Calculations on YMnNiSi2 in I-4m2, no. 119 with r2SCAN meta-GGA yield an ε1 at 633 nm of 5.2 and an imaginary part of the relative permittivity at 633 nm of 16.

Calculations on LaCu2Sb2O4S2 in I4/mmm with r2SCAN+rVV10 yield an ε1 at 633 nm of 7.6 and an imaginary part of the relative permittivity at 633 nm of 3.2.

Calculations on Sc4CS in Imma, no. 74 with r2SCAN meta-GGA yield an ε1 at 633 nm of 1.2 and an imaginary part of the relative permittivity at 633 nm of 10.

Calculations on BaAg8As4 in I4/m, no. 87 with r2SCAN meta-GGA yield an ε1 at 633 nm of 7.7 and an imaginary part of the relative permittivity at 633 nm of 13.